At the PBEsol level, Ca4TiN4 (calcium titanium nitride) (P-1, #2) shows a volume of the unit cell (18 atoms) of 276.3 Å³.
According to r2SCANh, GdGaO3 (R3c) has a volume of the unit cell (hexagonal axes) of 333.0 Å³, a number of formula units Z of 6 and a volume per atom of 11.10 Å³.
According to LAK, InSc2CSn (P4/mmm, #123) has a volume of the unit cell of 98.27 Å³ and a number of atoms in the cell of 5.
At the PBEsol level, In2Se (indium selenide) (P-3m1, #164) shows a volume of the unit cell of 79.53 Å³ and a number of atoms in the cell of 3.
According to PET-OMat-S (machine-learned potential), Sn2Ge5Pb (R3m, #160) has a volume of the unit cell (hexagonal axes) of 698.2 Å³ and a number of atoms in the cell of 24.
At the HSE06+D3 level, SiICl (P21/m) shows a volume of the unit cell (6 atoms) of 189.5 Å³ and a volume per atom of 31.59 Å³.
According to r2SCAN, WSbAsO6 (Pc, #7) has a volume of the unit cell (Z = 2) of 254.9 Å³.
According to HSE06+D3(BJ), C12H12F4CuN2 (P-1) has a volume of the unit cell of 289.5 Å³, a number of atoms in the cell of 31 and a volume per atom of 9.339 Å³.